Calculated properties

## Rb2BaSnTe4 (space group P2_12_12)
HSE06 hybrid DFT results
theoretical Eg: 1.7 eV

## P42/mnm MgF2(100) on P4mm BaTiO3(100)
r2SCAN+rVV10 results
work of separation: 0.639 J/m^2
shortest interatomic distance across the interface: 1.96 Å
interface dipole: 0.639 eV

## NdRuSi (space group P4/nmm)
r2SCAN meta-GGA results
occupation n_5d per Nd atom: 2.2
mean energy of the filled neodymium 5d states measured from the Fermi level: -1.96 eV
occupation n_4d per Ru atom: 7.5
mean energy of the filled ruthenium 4d states measured from the Fermi level: -2.50 eV
occupation n_3p per Si atom: 2.8
mean energy of the filled silicon 3p states measured from the Fermi level: -3.09 eV

## Pt4AuZn5 (space group P4/mmm)
r2SCAN meta-GGA results
σ_abs/V for a small spherical nanoparticle in water at λ = 400–700 nm: 22 μm²/μm³
σ_abs/V for a small spherical nanoparticle in water at λ = 700–1350 nm: 4.6 μm²/μm³

## Sc2TiCo5Si2 (space group P4/mbm)
r2SCAN + spin-orbit coupling results
μ_orb of Ti (spins ∥ c): -0.009 μB
orbital moment per Ti atom (M ∥ a): -0.008 μB

## La2Pd3ZnSb4 (space group P-4m2)
r2SCAN meta-GGA results
formation energy per atom: -0.8 eV/atom

## TaAlCoCu3 (space group R3m)
DFT (PBEsol) results
remark: doubtful: the cell and its end members may not have kept one structure
mixing enthalpy with respect to F-43m TaAlCo4 and F-43m TaAlCu4: -36.79 meV/atom

## HfMnSi2 (space group Pbam)
r2SCAN meta-GGA results
magnetic moment: 0.0 μB/atom

## SrCa2BiN (space group P4/mmm), C dopant on a N site, under the most favorable growth conditions for the defect
r2SCAN+rVV10 with HSE06 band edges results
defect formation energy at the valence band maximum (q = +1): 1.50 eV
defect formation energy at the valence band maximum (q = 0): 1.44 eV
defect formation energy at the valence band maximum (q = -1): 2.26 eV

## SrFe(PO4)2 (space group P-1)
r2SCAN+U results
C45: 1.6 GPa
C46: 3.9 GPa
C56: 1.2 GPa

## LiZn(CO3)(OH) (space group Pmn21)
r2SCAN meta-GGA results
remark: without LO-TO splitting
top zone-centre optical mode: 3504 1/cm

## hexagonal Mn5Si3
HSEsol results
a: 7.009 Å
lattice constant c: 4.858 Å
experimental value: a = 6.912, c = 4.81 Å (hexagonal)

## La2Cu4Zn5 (space group Fmmm)
r2SCAN meta-GGA results
occupation n_3d per Zn atom: 10
mean energy of the filled zinc 3d states measured from the Fermi level: -7.43 eV

## GdNi4P2 (space group P4_2/mnm)
r2SCAN meta-GGA results
d ln μ/d ln V of the magnetic moment μ: 0.11
hydrostatic bulk modulus: 177 GPa

## amorphous In–Se (5 at.% In and 95 at.% Se)
r2SCAN+rVV10 results
remark: a learned potential made the glass
mass density (ρ): 4.350 g/cm³
Young's modulus: 12.734 GPa
average coordination number: 2.168
average bond distance: 2.417 Å
energy of formation from the elements: 0.022 eV/atom

## CsBaBr3 (space group Pnma)
optPBE-vdW results
lowest zone-center optical phonon frequency (negative if imaginary): 15.66 1/cm